DFT results

AgYSrTe$_{3}$ in Cmcm, #63 by r²SCAN+rVV10 → average net Bader charge per Ag atom -0.03 e, average net Bader charge per Sr atom 1.50 e, average net Bader charge per Y atom 1.87 e, average net Bader charge per Te atom -1.11 e
Sn$_{4}$Rh in P3$_{1}$21, #152 by r²SCAN → bulk modulus B$_{0}$ 80 GPa
scheelite-type CaMoO4 in I41/a by r²SCAN shifted to the HSE06 gap → refractive index at 589 nm (E ⊥ c) 2.13, refractive index along the c axis at 589 nm 2.06 [experiment: refractive index = 2.0445 (at 404.66 nm, in the basal plane, 292.65 K), refractive index = 2.0616 (at 404.66 nm, along c, 292.65 K)]
SrMg3Si2 in C2/m by r²SCAN → elastic constant C$_{46}$ -7.9 GPa
CaMnF6 in Fm-3m by SevenNet-0 (machine-learned potential) → min. optical phonon freq. at Γ (imag. as negative) -32.97 cm-1
barium sulfide in P6$_{3}$/mmc, #194 by DFT-LDA → calculated direct band gap 2.061 eV [experiment: BaS (phase not stated): smallest direct gap = 3.94 eV (2 K, at X)]
Cr$_{2}$EuKO$_{8}$ in C2/m, #12 by r²SCAN → E$_{hull}$ 1 meV per atom, cohesion energy 4.97 eV atom⁻¹, mass per unit volume 3.35 g cm⁻³
Ag4Au3In2 in P-1 by r²SCAN → EFG tensor eigenvalue V$_{zz}$ for In 2.66 ×10²¹ V/m², EFG asymmetry parameter η at the In site 0.58, magnitude of the In quadrupole coupling constant 49.6 MHz, maximum indium nuclear quadrupole resonance (NQR) frequency 8.03 MHz